Li2AuIn in F-43m | r2SCAN meta-GGA (remark: metallic, and in good metals electrons carry most of the heat) | κel at 300 K from the Wiedemann–Franz relation: 80 W m-1 K-1 | bulk-to-shear modulus ratio: 2.75 | longitudinal acoustic velocity: 3.40 km/s | transverse acoustic velocity: 1.68 km/s | average speed of sound: 1.89 km/s | ΘD: 218 K | amorphous limit of the lattice thermal conductivity: 0.57 W m-1 K-1